Computed values

Calculations on AgCu [R3̄m] with r²SCAN yield an electrical resistivity at 300 K of 3 uOhm cm.

Calculations on Ta₂V₄CN₂ [C2] (lattice parameters set to Ta₂Nb₄CN₂ values) with GGA-PBEsol yield an electrical resistivity at 300 K of 68 uOhm cm.

Calculations on Zn₁₅Ga [P6̄m2] with r²SCAN yield an electrical resistivity at 300 K of 12 uOhm cm.

Calculations on ZrTaAlC [P-6m2] with GGA-PBEsol yield an electrical resistivity at 300 K of 35 uOhm cm.

Calculations on Ir₄Si₅ [P2₁/m] with r²SCAN yield an electrical resistivity at 300 K of 31 uOhm cm.

With GGA-PBEsol, we obtain for NbZn [P2₁/m] (lattice parameters set to MoZn values) an electrical resistivity at 300 K of 21 uOhm cm.

Calculations on HfVCN [P6̄m2] with GGA-PBEsol (remark: doubtful) yield an electrical resistivity at 300 K of 38 uOhm cm.

With PBEsol with spin–orbit coupling, we obtain for Zr₅Sn₃N [P6₃/mcm] an electrical resistivity at 300 K of 69 uOhm cm.